Calculated properties

At the r2SCAN+rVV10 level, the (110) surface of Ge2TeSe (Pm) shows a surface energy of 0.3 J/m2.